Calculated properties

| formula | symmetry | method | volume [Å³ per atom] |
|---|---|---|---|
| La6Au5Ga | Immm | r2SCAN meta-GGA | 27 |